Calculated properties

DFT (r2SCAN) gives KPt(PO4)2 in P-3 a density of states at the Fermi level of 0.25 per eV per atom. DFT (r2SCAN) predicts that NpOS in P4/nmm has a density of states at the Fermi level of 0.046 per eV per atom. DFT (r2SCAN) gives SrPdPtSi2 in I-4m2 a density of states at the Fermi level of 0.51 per eV per atom. DFT (r2SCAN) gives ScZrGe2 in P2/c a density of states at the Fermi level of 0.30 per eV per atom. DFT (r2SCAN) gives Hf2IrAu3 in P4mm a density of states at the Fermi level of 0.43 per eV per atom. DFT (r2SCAN) gives NiFe2Se4 in Cm a density of states at the Fermi level of 0.45 per eV per atom. DFT (r2SCAN) gives lautite (CuAsS) a density of states at the Fermi level of 0.016 per eV per atom. DFT (r2SCAN) gives Hf2Cu3 in I4/mmm a density of states at the Fermi level of 0.49 per eV per atom. DFT (r2SCAN) predicts that Ag3In4 in P6/mmm has a density of states at the Fermi level of 0.36 per eV per atom. DFT (r2SCAN) predicts that Ba3Pd3Zn8 in Immm has a density of states at the Fermi level of 0.47 per eV per atom. DFT (r2SCAN) predicts that Ba2Rh2Zn in Immm has a density of states at the Fermi level of 0.37 per eV per atom. DFT (r2SCAN) predicts that La2Rh2Au in P4/mbm has a density of states at the Fermi level of 0.62 per eV per atom.